DFT (LDA) run on FrKF2 (space group R-3m), -3.6% biaxial strain in the (0001) plane finished: average electronic part of the relative permittivity = 2.450, orientationally averaged refractive index in the long-wavelength limit = 1.565, signed birefringence (nε − nω) = -0.041
r2SCAN+rVV10 run on Fddd TiGe2(010) on P-3m1 Ag2BaS2(0001) (remark: this method failed a lab check: work of separation) finished: W_sep = 1.01 J/m^2
DFT-HSE06 run on SrCoRuO6 (space group P312, #149), (10-11) surface, outermost layer half a layer of O, subsurface Co, from the bulk band edges finished: E_vac − E_CBM = 5.16 eV
DFT-r2SCAN run on BaB2S4 (space group P2_1/c, #14), T = 600 K finished: frequency at which the normalised accumulated lattice thermal conductivity for 100 nm crystallites reaches 50% = 51 cm^-1, frequency at which the normalised accumulated lattice thermal conductivity for 100 nm crystallites reaches 90% = 314 cm^-1
DFT-HSE06 run on Sc2Al2C3 (space group R-3m) finished: formation energy per atom = -0.55 eV per atom
DFT-r2SCAN run on ScRhAuZn (space group F-43m, #216) finished: imaginary part of the dielectric constant due to interband transitions at 0.5 eV = 33, imaginary part of the dielectric constant due to interband transitions at 0.75 eV = 18, imaginary part of the dielectric constant due to interband transitions at 1 eV = 27, imaginary part of the dielectric constant due to interband transitions at 1.25 eV = 12, imaginary part of the dielectric constant due to interband transitions at 1.5 eV = 9.8, imaginary part of the dielectric constant due to interband transitions at 2 eV = 8.0
DFT-r2SCAN run on NaLi2BeF6 (space group C2/c, #15) finished: spontaneous magnetization = 0.096 T
DFT-r2SCAN run on ordered Hf0.5Ti0.5GeSb (space group P4mm, #99) finished: L* = 78, CIELAB a* = -1, b* value = 0.00, chroma (C*ab) = 1
DFT-r2SCAN run on AuInS (space group P2_1/c, #14) finished: CBM effective mass = 0.38 m₀
BEEF-vdW run on Mg4PdZn2 (space group R-3m, #166), (0001) surface, 7.2 Å slab (remark: doubtful: it includes the strain energy of another functional's geometry) finished: E_surf = 0.77 J/m^2
DFT-HSE06 run on LaNb2Ir2 (space group Fmmm, #69) finished: calculated energy gap = 0.00 eV
DFT-r2SCAN run on Ca2Pd2Bi (space group Immm, #71) finished: V/N = 23.5 A^3/atom
DFT-r2SCAN run on ScZrW4 (space group F-43m, #216) finished: electronic density of states at the Fermi level N(EF) = 0.61 per eV per atom
DFT-HSE06 run on MnIn2Zr2S6 (space group C2/m, #12) finished: calculated energy gap = 1.03 eV
MS-B86bl run on Ga2TeS (space group P3m1), P3m1 order with 33% unlike pairs (remark: doubtful: it includes the strain energy of another functional's geometry) finished: energy difference ΔE with respect to the P63mc ordered configuration = 0.094 meV atom⁻¹
DFT-r2SCAN run on Cs2NaInBi2 (space group Ibam, #72) finished: V/N = 41.9 A^3/atom